Calculated properties

At the r2SCAN level, a (120)-oriented InSbTeZn surface (Pca2₁) shows a γ_surf of 0.3 J/m^2.
At the HSE06 level, BaSn₂ (P-3m1) shows a calculated bandgap energy of 0.0 eV.
According to sX-LDA, ordered Ag₂Sn₀.₅Si₀.₅STe₂ (Cm) (+3.6% uniaxial strain along [010]) has a calculated minimum direct energy gap of 0.890 eV.
According to r2SCAN, InPd₂Sr (Pmma) has a reflectance at a wavelength of 450 nm of 53 %, a reflectance at a wavelength of 550 nm of 58 %, a reflectance at a wavelength of 633 nm of 62 % and a reflectance at a wavelength of 650 nm of 62 %.
According to r²SCAN+U+rVV10, I₆TaV (P-31m) has an E_above_hull of 30 meV atom⁻¹, a volumetric mass density of 5.72 g cm⁻³ and a ΔH_f (incl. SOC) of -0.580 eV/atom.
At the MACE-MPA-0 (machine-learned potential) level, BaAg2SiS3Se (P21) shows a V/N of 24 Å3/atom.
At the r2SCAN level, ZrPdPtAu (I-4m2) shows a ρλ along the worst axis of 17.7 ×10⁻¹⁶ Ω m².
According to GW (G0W0 from r²SCAN), Ga₄Sb₂SeSn (I-42m) has a calculated E_g (direct) of 0.61 eV, a quasiparticle weight at the valence band maximum of 0.74, a CBM quasiparticle weight Z of 0.75, a calculated band-gap energy (incl. SOC) of 0.49 eV and a calculated direct gap E_g,dir with spin-orbit coupling included of 0.49 eV.
At the r2SCAN level, La2RhPd2 (Amm2) shows an average QTAIM charge of La of 1.44 e, an average QTAIM charge of Rh of -0.94 e and an average QTAIM charge of Pd of -0.98 e.
According to PBEsol, Ge₄Mn (Im-3m) has a V/N of 18 Å3/atom.
According to r²SCAN+rVV10, GdInSe₂ (R-3m) has an electron effective mass m_n* (density of states) of 3.0 m_e, a conduction band effective density of states N_c at room temperature of 1.3e+20 cm^-3, an energy separation to the next conduction band of the same spin of 0.03 eV, an effective mass of a hole (m*_h) of 0.28 m_e, a valence band DOS mass of 0.31 m_e and an effective DOS N_v (T = 300 K) of 4.3e+18 cm^-3.
According to r²SCAN+rVV10, BaNb₄O₆(001) (P4/mmm) on Co₂FeAl(100) (Fm-3m) has an ideal work of separation of 3.38 J/m^2, a shortest film–substrate distance of 2.04 Å and a contact potential difference Φ(BaNb₄O₆) − Φ(Co₂FeAl) of -1.63 eV.
According to r2SCAN, Hf₄N₄Y (I4/m) has a calculated bandgap energy of 0.0 eV.
At the Boltzmann equation in r²SCAN level, Ce6PaO12 (R-3) shows a relative coherence contribution to the lattice thermal conductivity at room temperature (BTE, r2SCAN) of 7.94 % and a mean phonon Γ/ω (r2SCAN, 300 K) of 1.9 %.
At the r2SCAN level, brannerite-type MgO₆V₂ shows a bulk-to-shear modulus ratio of 1.50, a speed of longitudinal sound waves of 5.51 km/s, a v_t of 3.28 km/s, an average speed of sound of 3.63 km/s, a Debye temperature of 482 K and a κ_min of 1.3 W/mK.
According to r2SCAN, Pt4BiP (C2/m) has an unscreened plasma energy of the conduction electrons of 3.18 eV, a minimum Drude plasma frequency over polarization directions of 2.75 eV, an energy of the lowest-lying plasmon of 17.25 eV, a solar absorptance α_s (opaque) of 42 %, a VLT (10 nm film) of 20 % and a bandwidth of hyperbolic dispersion of 0.00 eV.
At the r2SCAN level, MgP₂Pt₇Sb₂ (I4/mmm) shows a formation energy from the elements of -0.6 eV/atom.
At the r2SCAN level, AuCaIn (Pnma) shows an average interband dielectric loss factor ε″ over the 800–2500 nm band of 38.
At the r2SCAN level, Ag₃Bi₄S₈ (C2/m) shows a distance between the nearest silver and sulfur atoms of 2.69 Å and a distance between the nearest bismuth and sulfur atoms of 2.75 Å.
According to r2SCAN, Ba₃Pd₂Sn₃ (Cmcm) has a lightness in the CIE L*a*b* color space of 73, a color coordinate a* of 2, a yellowness (b*) of 0.00 and a chroma C* of 2.
According to r2SCAN, V3Pd2 (I4/mmm) has a volume-normalised absorption cross-section of a small spherical particle in water over 400–700 nm of 11 μm²/μm³ and a volume-normalised absorption cross-section of a small spherical particle in water over 700–1350 nm of 3.4 μm²/μm³.
According to r2SCAN, ThTl2F6 (P-62m) has an ε(0) of 18.
According to r²SCAN+rVV10, BiSeY₂ (R-3m) has a formation energy from the elements of -1.6 eV/atom.
At the r2SCAN level, Zn2SiO4 (R-3) shows a phonon contribution to the Helmholtz free energy (T = 50 K) of 79 meV atom⁻¹, a phonon contribution to the Helmholtz free energy (T = 100 K) of 77 meV atom⁻¹, a phonon contribution to the Helmholtz free energy (T = 200 K) of 68 meV atom⁻¹, a phonon contribution to the Helmholtz free energy (T = 298 K) of 52 meV atom⁻¹, a phonon contribution to the Helmholtz free energy (T = 600 K) of -29 meV atom⁻¹ and a phonon contribution to the Helmholtz free energy (T = 1000 K) of -191 meV atom⁻¹.